Computed values

Task: estimate the r²SCAN result for La3MgZn4 (R-3m).
Answer: absorptive part of the interband relative permittivity at 0.5 eV 81, absorptive part of the interband relative permittivity at 0.75 eV 47, absorptive part of the interband relative permittivity at 1 eV 39, absorptive part of the interband relative permittivity at 1.25 eV 27, absorptive part of the interband relative permittivity at 1.5 eV 31 and absorptive part of the interband relative permittivity at 2 eV 25

Q: What does r²SCAN+U give for cobalt dioxide (No. 60)?
A: The absorptive part of the interband relative permittivity at 3 eV is 6.9 and the absorptive part of the interband relative permittivity at 5 eV is 9.9.

Q: What does r²SCAN give for Cu4Y3Zn2 (No. 38)?
A: The absorptive part of the interband relative permittivity at 0.5 eV is 91, the absorptive part of the interband relative permittivity at 0.75 eV is 62, the absorptive part of the interband relative permittivity at 1 eV is 31, the absorptive part of the interband relative permittivity at 1.25 eV is 17, the absorptive part of the interband relative permittivity at 1.5 eV is 15 and the absorptive part of the interband relative permittivity at 2 eV is 12.

Task: estimate the r²SCAN result for PtScSi2 (No. 63).
Answer: absorptive part of the interband relative permittivity at 0.5 eV 42, absorptive part of the interband relative permittivity at 0.75 eV 35, absorptive part of the interband relative permittivity at 1 eV 30, absorptive part of the interband relative permittivity at 1.25 eV 21, absorptive part of the interband relative permittivity at 1.5 eV 18 and absorptive part of the interband relative permittivity at 2 eV 15